Computed values

[r2SCAN shifted to the HSE06 gap] Cs2KSc3F12 [R-3m, #166]: n_∞ = 1.45, high-frequency dielectric constant ε_∞ = 2.09, index of refraction at 589 nm = 1.45, birefringence Δn at long wavelengths = 0.043, birefringence at 589 nm = 0.045, Abbe coefficient = 85
[r2SCAN+U shifted to the HSE06 gap] Na5Mo2F13 [C2/m, #12]: n_∞ = 1.52, high-frequency dielectric constant ε_∞ = 2.30, index of refraction at 589 nm = 1.53, birefringence Δn at long wavelengths = 0.009, birefringence at 589 nm = 0.012, Abbe coefficient = 49